Calculated properties

CrSiS3 [R-3]; mBJ (remark: not the ground state); magnetic moment 3.0 μB/formula unit
MnAuNiIn [F-43m]; PBE (remark: another spin order may be lower); magnetic moment 4.02 μB/formula unit
SrIr5Ge3 [#62]; r2SCAN; magnetic moment 0.00 μB/formula unit
CsHgSeF [#12]; HSE06; magnetic moment 0.00 μB/formula unit
brunogeierite (iron orthogermanate); PBE; magnetic moment 8.00 μB/formula unit
Sr2CoPd3Ge4 [#115]; LDA (remark: another spin order may be lower); magnetic moment 0.69 μB/formula unit
TbDy2Pd [#62]; r2SCAN (remark: 4f moments left out); magnetic moment 0.57 μB/formula unit
Cr2O3 [R-3c]; r2SCAN+D4 (remark: in its own antiferromagnetic order); magnetic moment 0.00 μB/formula unit
chromium(III) fluoride [#167]; revTPSS (remark: in its own antiferromagnetic order); magnetic moment 0.00 μB/formula unit
L12 MgPt3; revTPSS; magnetic moment 0.00 μB/formula unit
ZrScRu2Co4C2 [I4/mmm]; r2SCAN+rVV10 (remark: another spin order may be lower); magnetic moment 2.69 μB/formula unit
bismuth disulfide [#12]; r2SCAN+rVV10; magnetic moment 0.00 μB/formula unit
SrCoNi2 [R-3m]; r2SCAN (remark: other calculations of this phase find no net moment); magnetic moment 2.49 μB/formula unit
tricalcium tungstate [#14]; HSE06; magnetic moment 0.00 μB/formula unit
Hf2Pt4InSn [P-3m1]; r2SCAN; magnetic moment 0.00 μB/formula unit
NiAs-type MgSe [P63/mmc]; r2SCAN+rVV10; magnetic moment 0.00 μB/formula unit
Cs2HgGe4Te8 [#121]; r2SCAN+rVV10; magnetic moment 0.00 μB/formula unit
Hg3In6P5S4 [#119]; PBEsol; magnetic moment 0.00 μB/formula unit
BaGeP2 [#122]; r2SCAN; magnetic moment 0.00 μB/formula unit
FeSbO2 [#166]; r2SCAN+U; magnetic moment 0.00 μB/formula unit
Y5Se2S5 [#12]; PBEsol; magnetic moment 0.00 μB/formula unit
VPd3 [Pm-3m]; PBEsol (remark: not the ground state); magnetic moment 1.22 μB/formula unit
MnSnO4 [#65]; HSE06; magnetic moment 0.00 μB/formula unit
hexagonal GST-147 [#164]; r2SCAN+rVV10; magnetic moment 0.00 μB/formula unit